DFT results

Q: What does r2SCAN+rVV10 give for qtz-C8H4F6N4Zn?
A: The theoretical minimum vertical gap between the valence and conduction bands is 4.88 eV.

Task: estimate the PET-OMat-S (machine-learned potential) result for TaPt8 (I4/mmm) (+1.6% uniaxial strain along [100], other dimensions held).
Answer: lowest zone-centre optic mode frequency (negative when imaginary) 82.16 cm⁻¹

Task: estimate the DFT (r2SCAN) result for La2Fe2B2C (C2/m).
Answer: normalized first moment of the occupied B 2p projected density of states about EF -2.53 eV, C 2p orbital occupancy per atom 3.1 and normalized first moment of the occupied C 2p projected density of states about EF -3.54 eV

Q: What does DFT (r2SCAN) give for a configurationally random alloy of CuAl0.25Fe0.75S2 (I-42d)?
A: The formation energy is -0.64 eV atom⁻¹.

Q: What does DFT (r2SCAN) give for Hf5S8 (C2/m)?
A: The stiffness matrix element C11 is 114 GPa, the stiffness matrix element C12 is 48.5 GPa, the stiffness matrix element C13 is 47.8 GPa, the stiffness matrix element C22 is 149 GPa, the stiffness matrix element C23 is 41.8 GPa and the stiffness matrix element C33 is 152 GPa.

Task: estimate the r2SCAN+rVV10 result for RbNaAu2Se2 (Amm2).
Answer: electron effective mass for density of states calculations 0.66 m₀, effective density of states at the conduction band edge at 300 K 1.3e+19 cm^-3, E_CB2 − E_CB1 0.24 eV, effective mass of a hole (m*h) 0.95 m₀, density of states effective mass of holes 0.98 m₀ and effective density of states in the valence band at 300 K 2.4e+19 cm^-3

Q: What does r2SCAN+rVV10 give for YBiIrSe5 (Pmn21)?
A: The mass per unit volume is 7.39 g/cm3, the energy relative to competing phases is 106 meV atom⁻¹, the cohesive energy per atom is 4.37 eV atom⁻¹ and the N(EF) is 0.18 per eV per atom.

Q: What does DFT (r2SCAN) give for CaBiFeB2O7 (Cmm2)?
A: The bulk modulus K is 146 GPa.

Q: What does r2SCAN+rVV10 with HSE06 band edges give for a barium vacancy defect in BaMg2Sb2 (P-3m1) (growth conditions most conducive to defect formation)?
A: The formation energy with the Fermi level at midgap is 0.99 eV.

Task: estimate the hybrid DFT (HSE06) result for Cs3NbCl7 (P4/mbm).
Answer: largest sphere-integrated Nb moment magnitude 0.63 μ_B

Q: What does HSE06+SOC give for n-type conduction in Sr6N2Te3 (I4/mmm)?
A: The 300 K Seebeck coefficient when doped to 1e+18 carriers per cubic centimeter is -496 μV K⁻¹, the 300 K Seebeck coefficient when doped to 1e+19 carriers per cubic centimeter is -304 μV K⁻¹, the 300 K Seebeck coefficient when doped to 1e+20 carriers per cubic centimeter is -140 μV K⁻¹ and the 300 K Seebeck coefficient when doped to 1e+21 carriers per cubic centimeter is -23 μV K⁻¹.

Task: estimate the r2SCAN+SOC result for n-type conduction in CuHg2InS4 (Pmn21) (remark: The undoped crystal's own electrons and holes change the coefficient by 10 μV/K or more up to 10¹⁸ per cm³ at 300 K, up to 10¹⁹ at 600 K and up to 10¹⁹ at 900 K, and the second set's often at heavier doping and lower temperature too. Those values hang on the gap, and on giving electrons and holes the same relaxation time. r2SCAN usually makes a gap too narrow. HSE06 gives these bands a gap of 0.73 eV).
Answer: maximum power factor divided by relaxation time at 300 K 0.63 ×10¹⁰ W/(m K² s), maximum power factor divided by relaxation time at 600 K 2.3 ×10¹⁰ W/(m K² s) and maximum power factor divided by relaxation time at 900 K 4.8 ×10¹⁰ W/(m K² s)

Q: What does r2SCAN+rVV10 give for SbAs2Se6 (C2/c)?
A: The stiffness matrix element C46 is 8.3 GPa.

Task: estimate the DFT (r2SCAN) result for LaMg4Ga2 (P42/mnm).
Answer: Mg quadrupolar coupling constant CQ (absolute value) 2.76 MHz, highest Mg NQR frequency 0.785 MHz, EFG Vzz (Ga) 4.64 ×10²¹ V/m², EFG asymmetry parameter η at the Ga site 0.09, Ga quadrupolar coupling constant CQ (absolute value) 19.2 MHz and highest Ga NQR frequency 9.61 MHz

Q: What does hybrid DFT (HSE06) give for CsKMnF4 (I4mm)?
A: The theoretical band gap Eg is 4.94 eV.

Q: What does hybrid DFT (HSE06) give for CePrSbO2 (I4mm) (remark: 4f levels left out)?
A: The theoretical band gap Eg is 0.00 eV.

Task: estimate the r2SCAN+rVV10 result for AgZrBr6 (C2/m).
Answer: shortest Zr–Br bond length 2.57 angstrom and shortest Ag–Br bond length 2.63 angstrom

Task: estimate the DFT (r2SCAN) result for K2Ac2Ti3O10 (I4/mmm).
Answer: stiffness matrix element C11 249 GPa, stiffness matrix element C12 72.6 GPa, stiffness matrix element C13 71.2 GPa, stiffness matrix element C33 143 GPa, stiffness matrix element C44 38.2 GPa and stiffness matrix element C66 102 GPa

Q: What does DFT (r2SCAN) give for SrPt2GeSb (P21/m) (remark: elastically unstable)?
A: The stiffness matrix element C11 is 155 GPa, the stiffness matrix element C12 is 69.5 GPa, the stiffness matrix element C13 is 85.2 GPa, the stiffness matrix element C22 is 144 GPa, the stiffness matrix element C23 is 83.5 GPa and the stiffness matrix element C33 is 155 GPa.

Task: estimate the a learned potential, on a structure that the potential relaxed and DFT didn't result for Y5AsP3 (R3m).
Answer: equilibrium volume V0 from ML force field relaxation only (no DFT relaxation) 24.48 Å^3/atom, formation energy from a machine-learning potential on its own relaxed structure without DFT relaxation -1.596 eV atom⁻¹ and ML-potential decomposition energy (negative if stable, structure relaxed by the potential and not by DFT) 31 meV atom⁻¹

Q: What does r2SCAN with HSE06's shift give for non-crystalline Ge-As-S (32 at.% As and 30 at.% S, balance Ge) (remark: a learned potential made the glass)?
A: The refractive index at a wavelength of 1550 nm is 3.924.

Q: What does DFT (r2SCAN) give for L10 AuPd?
A: The DOS near EF (about ±0.4 eV) is 0.751 states/eV per atom, the polarization-averaged intraband plasma energy is 6.426 eV, the ħω_p,ab is 6.416 eV, the intraband plasma frequency ωp (E ∥ c) is 6.446 eV, the ρ0λ averaged over transport directions is 9.217 10⁻¹⁶ Ω m² and the ρλ figure of merit for basal-plane transport is 9.233 10⁻¹⁶ Ω m².

Q: What does DFT (r2SCAN) give for RbKTiO3 (P21/m)?
A: The Bader volume averaged over Rb sites is 24.1 Å³, the Bader volume averaged over K sites is 18.8 Å³, the Bader volume averaged over Ti sites is 7.7 Å³ and the Bader volume averaged over O sites is 16.4 Å³.

Task: estimate the DFT (r2SCAN) result for Y3Pt4Si4 (Immm).
Answer: Bader volume averaged over Y sites 14.2 Å³, Bader volume averaged over Pt sites 22.1 Å³ and Bader volume averaged over Si sites 15.8 Å³

Task: estimate the r2SCAN+rVV10 result for LiCoCl3 (Cmc21) (nonmagnetic calculation) (remark: doubtful: it includes the strain energy of another functional's geometry).
Answer: ΔE vs. the FM-initialized calculation 2124 meV per Co atom

Q: What does r2SCAN+SOC give for positive charge carriers (holes) in tetragonal Rb2KScF6 (remark: The holes are so heavy that they may hop rather than move in bands, which the calculation assumes)?
A: The 900 K Seebeck coefficient when doped to 1e+18 carriers per cubic centimeter is 946 μV K⁻¹, the 900 K Seebeck coefficient when doped to 1e+19 carriers per cubic centimeter is 748 μV K⁻¹, the 900 K Seebeck coefficient when doped to 1e+20 carriers per cubic centimeter is 550 μV K⁻¹ and the 900 K Seebeck coefficient when doped to 1e+21 carriers per cubic centimeter is 352 μV K⁻¹.

Task: estimate the DFT (r2SCAN) result for NbRhGe (Pnma).
Answer: colour parameter L* 79, colour parameter a* 1, CIELAB b* 3 and chroma in the CIE L*a*b* colour space 3

Q: What does r2SCAN+rVV10 give for Fm-3m Au(100) on P4/nmm CaHI(001)?
A: The shortest interfacial contact distance is 3.10 angstrom and the interfacial dipole energy is 0.89 eV.

Task: estimate the DFT (r2SCAN) result for La2Ir4GeAs3 (P-4m2).
Answer: ε2 at 0.5 eV excluding the intraband (Drude) term 42, ε2 at 0.75 eV excluding the intraband (Drude) term 24, ε2 at 1 eV excluding the intraband (Drude) term 20, ε2 at 1.25 eV excluding the intraband (Drude) term 23, ε2 at 1.5 eV excluding the intraband (Drude) term 20 and ε2 at 2 eV excluding the intraband (Drude) term 14

Q: What does r2SCAN+U+rVV10 give for SrPbMn2Cl8 (I-4m2)?
A: The effective mass of conduction electrons within the a–b plane is 0.82 m₀ and the electron effective mass me* along the c direction is 2.9 m₀.

Q: What does DFT (r2SCAN) give for Y8RuIn2 (C2/m)?
A: The theoretical band gap Eg is 0.00 eV.

Task: estimate the BEEF-vdW result for C14 Laves phase NbCo2.
Answer: DOS near EF (about ±0.4 eV) 1.584 states/eV per atom, spin polarisation near the Fermi level -12.53 % and maximum atom-resolved spin moment 1.109 μ_B